Computed values

Q: What does r2SCAN give for rammelsbergite (NiAs2) in Pnnm?
A: The nearest neighbours (Ni–As) is 2.35 Å.